Calculated properties

Ba3MnFe2O8 [P-3m1] by r2SCAN+U shifted to the HSE06 gap => refractive index at long wavelengths 2.33, electronic permittivity 5.42, refractive index at 589 nm 2.70, birefringence at long wavelengths 0.123, birefringence at 589 nm 0.142, onset of direct absorption at 1 per μm 2.60 eV
Re(0001) on TiSi2(111) (C49 structure) by r2SCAN+rVV10 (remark: this method failed its lab check) => work of separation 3.99 J/m², work of adhesion (at most twice the metal's surface energy) 3.99 J/m², contact angle 76 degrees